First-principles data

compound & space group & method & average Co spin magnetic moment within the atomic sphere [μ_B] \\
\hline
La2Y2Co & C2/m & r2SCAN & 0.11 \\